Calculated properties

## BaPtBi (C2/m)
r²SCAN+rVV10 results
absorption of a small sphere in water (400 to 700 nm): 19 μm²/μm³
absorption of a small sphere in water (700 to 1350 nm): 6.2 μm²/μm³

## LaFe5Al7 (Imm2)
DFT (r2SCAN) results
field gradient Vzz (La): 9.47 ×10²¹ V/m²
field gradient's asymmetry (La): 0.41
quadrupole coupling size (La): 47.2 MHz
highest NQR line (La): 9.94 MHz

## Cu2SF (R-3m)
DFT (r2SCAN) results
field gradient Vzz (Cu): -5.92 ×10²¹ V/m²
field gradient's asymmetry (Cu): 0.00
quadrupole coupling size (Cu): 31.5 MHz
highest NQR line (Cu): 15.7 MHz
field gradient Vzz (S): -10.6 ×10²¹ V/m²
field gradient's asymmetry (S): 0.00

## Ca4SmO(BO3)3 (SmCOB) (Cm)
DFT (r2SCAN) results
strongest Raman line: 937 cm-1
strongest Raman line percent of area: 13
strongest Raman line efficiency: 11 ×10⁻⁹ per cm per sr
total Raman efficiency: 84 ×10⁻⁹ per cm per sr
mean electronic permittivity: 3.04

## calcite-type lutetium borate (10-17)
DFT (r2SCAN) results
surface energy: 1.20 J/m²

## C12H10N2O5 (P-1)
r²SCAN+rVV10 results
energy above hull: 320 meV/atom
cohesive energy: 5.08 eV/atom
density: 1.60 g/cm³

## Fr2KAl3F12 (R-3m)
DFT (r2SCAN) results
mean Bader charge (Fr): 0.96 e
mean Bader charge (K): 0.90 e
mean Bader charge (Al): 2.64 e
mean Bader charge (F): -0.90 e

## Sr3Zn4Ge4 (Immm)
DFT (r2SCAN) results
colour CIELAB (L*): 80
colour CIELAB (a*): -3
colour CIELAB (b*): -1
colour CIELAB (C*): 3